Calculated properties

Q: What does r2SCAN give for anorthite (CaAl2Si2O8) in P-1?
A: The stiffness matrix element C24 is -3.0 GPa, the stiffness matrix element C25 is 4.0 GPa, the stiffness matrix element C26 is -1.5 GPa, the stiffness matrix element C34 is -13.1 GPa, the stiffness matrix element C35 is 15.1 GPa and the stiffness matrix element C36 is -11.7 GPa.

Task: estimate the r2SCAN+rVV10 result for C14H19IN2 in P-1.
Answer: average atomic basin volume of carbon from Bader analysis 10.2 Å^3, average atomic basin volume of hydrogen from Bader analysis 6.4 Å^3, average atomic basin volume of nitrogen from Bader analysis 10.9 Å^3 and average atomic basin volume of iodine from Bader analysis 54.1 Å^3